* AlB2P3 (P3m1), at 7.5 GPa: DFT (PBEsol) density of states within about 0.4 eV of the Fermi level 0.164 states/eV per atom
* tetraarsenic trisulfide (#62): HSE06+D3 calculated least direct gap 2.52 eV, density 3.86 g/cm³, energy above competing phases 39 meV/atom; vs measured: density = 3.58 g/cm³ (dimorphite)
* Rb2Na2Se (R-3m): DFT (r2SCAN) shear modulus 3 GPa, Young's modulus 8 GPa
* K2PuTbTe4 (#10): r2SCAN+rVV10 (remark: 4f levels left out) energy above hull 0.0 meV/atom, density 5.75 g/cm³, net moment without 4f moments 0.00 μB per formula unit
* MnS5Zn4 (#8): r2SCAN shifted to the HSE06 gap onset of direct absorption at 1 per μm 3.43 eV, calculated onset above band gap 0.07 eV, onset of direct absorption at 10 per μm 4.06 eV, direct absorption at 589 nm 0.00 per μm, efficiency of an ideal solar cell 0.5 μm thick by direct absorption 1.6 %
* lead cobalt tungstate (#12): CHGNet 0.3.0 (machine-learned potential) shear modulus (Hill average) 23.09 GPa, Young's modulus (Hill average) 65.04 GPa, Poisson's ratio (Hill average) 0.409, longitudinal speed of sound in a polycrystal 3.986 km/s, transverse speed of sound in a polycrystal 1.566 km/s, elastic Debye temperature 223.1 K
* La2NCl2F (Ibam): DFT (r2SCAN) field gradient Vzz (La) 12.4 ×10²¹ V/m², field gradient's asymmetry (La) 0.57, quadrupole coupling size (La) 61.7 MHz, highest NQR line (La) 12.8 MHz, field gradient Vzz (N) 0.66 ×10²¹ V/m², field gradient's asymmetry (N) 0.94
* CsCl-type thallium(I) bromide: r2SCANh formation energy -0.99 eV/atom; vs measured: formation enthalpy = -173 kJ/mol (CsCl type)
* P63/mmc InSe(0001) on Pmc21 AlGaN2(010) [wurtzite (10-10)]: r2SCAN+rVV10 work of separation 0.36 J/m², shortest distance across 2.94 Å, interface dipole -0.36 eV
* F6Ge4S (#146), under an applied pressure of 3 GPa: HSE06+D3(BJ) calculated band gap 3.81 eV
* HfO4Sn (#13), temperature: 300: r2SCAN+U lattice thermal conductivity in its best direction at 300 K by the Boltzmann equation in r2SCAN+U 18.48 W/(m K), mean lattice thermal conductivity with one isotope of each element at 300 K by the Boltzmann equation in r2SCAN+U 15.98 W/(m K), share of the heat-carrying phonons' scattering that is by four-phonon collisions at 300 K by the Boltzmann equation in r2SCAN+U 2.7 %, free path beyond which half of the heat is carried at 300 K by the Boltzmann equation in r2SCAN+U 74.5 nm, lattice thermal conductivity along a at 300 K by the Boltzmann equation in r2SCAN+U 16.80 W/(m K), lattice thermal conductivity along b at 300 K by the Boltzmann equation in r2SCAN+U 12.33 W/(m K)
* CaGeO8P2 (#15), mobile electrons: HSE06 with spin–orbit coupling Seebeck coefficient at 600 K (doping 1e+18 per cm³) -547 μV/K, Seebeck coefficient at 600 K (doping 1e+19 per cm³) -351 μV/K, Seebeck coefficient at 600 K (doping 1e+20 per cm³) -175 μV/K, Seebeck coefficient at 600 K (doping 1e+21 per cm³) -91 μV/K
* NbWMo (I4mm): DFT (r2SCAN) nearest neighbours (W–Mo) 2.73 Å, nearest neighbours (Nb–Mo) 2.79 Å
* silver orthosilicate (#86): hybrid DFT (HSE06) calculated least direct gap 2.41 eV, calculated band gap with spin-orbit coupling 1.84 eV
* Ca2Ge7O16 (#117): DFT (r2SCAN) rms displacement at 298 K (Ca, c) 0.096 Å, rms displacement at 298 K (Ca, perpendicular to c) 0.093 Å, rms displacement at 298 K (Ge, c) 0.064 Å, rms displacement at 298 K (Ge, perpendicular to c) 0.071 Å, rms displacement at 298 K (O, c) 0.081 Å, rms displacement at 298 K (O, perpendicular to c) 0.088 Å
* cubic zirconium oxysulfide: DFT (r2SCAN) nearest neighbours (Zr–O) 2.09 Å, nearest neighbours (Zr–S) 2.59 Å
* AlMnS4Y (#74), T/K = 300: DFT (r2SCAN) cubic forces at classical thermal displacements percent of harmonic 20, four phonon percent of heat carrying phonons scattering 11, tunnelling percent of conductivity 8
* Ir5PtW2 (#38): DFT (r2SCAN) states at the Fermi level per eV per atom of its element (W 5d) 0.55, states at the Fermi level per eV per atom of its element (Ir 5d) 0.58, states at the Fermi level per eV per atom of its element (Pt 5d) 0.49
* CaIrO6Zr (#163): r2SCAN shifted to the HSE06 gap refractive index at long wavelengths 2.38, electronic permittivity 5.68, refractive index at 589 nm 2.95, birefringence at long wavelengths 0.257, birefringence at 589 nm 0.522, onset of direct absorption at 1 per μm 2.11 eV
* Ir2Pd3 (R-3m), Ni substituting for Pd (next to 3 Ir and 9 Pd), 1 in 21: DFT (PBEsol) density of states within about 0.4 eV of the Fermi level 1.267 states/eV per atom
* MoTa2W (#123): rMS-RPBEl density of states within about 0.2 eV of the Fermi level 0.686 states/eV per atom, mean Fermi velocity 6.645 10⁵ m/s
* yttrium oxychloride (#166): hybrid DFT (HSE06) calculated layer band gap 5.90 eV
* Al3Ir2Rh4Sn3 (#47): DFT (r2SCAN) density 11.25 g/cm³, mean distance to the nearest neighbour 2.658 Å, lattice constant a 2.986 Å, lattice constant b 6.802 Å, lattice constant c 8.957 Å, mean distance from the Sn site to its 8 nearest neighbours 2.825 Å
* skutterudite Co2Ge3Te3, interstitial H, growth conditions most conducive to defect formation: r2SCAN with HSE06 band edges formation energy with Fermi level at valence band top (charge +1) 0.81 eV, formation energy with Fermi level at valence band top (charge -1) 1.81 eV